DFT results

ordered Zn0.5Cd0.5Te (P-4m2) by PET-OMAD-S (machine-learned potential) -> compression modulus 42 GPa
KBeB2N3 (Cmcm) by HSE06 hybrid DFT -> magnetization M 0.00 Bohr magnetons per atom
MgMnB4 (Cmmm) by time-dependent LDA -> energy loss at the strongest EEL peak by time-dependent density functional theory 22.1 eV
Li2CoOS (Imm2) by r2SCAN meta-GGA -> mass per unit volume 3.47 g/cc